Computed values

r2SCAN meta-GGA gives V3Al (space group P4/mmm, no. 123) an optical reflectivity R at 450 nm of 54 %, an optical reflectivity R at 550 nm of 55 %, an optical reflectivity R at 633 nm of 56 % and an optical reflectivity R at 650 nm of 57 %.
r2SCAN meta-GGA predicts that Ti3C2 (space group C2/m, no. 12) has an optical reflectivity R at 450 nm of 41 %, an optical reflectivity R at 550 nm of 43 %, an optical reflectivity R at 633 nm of 46 % and an optical reflectivity R at 650 nm of 47 %.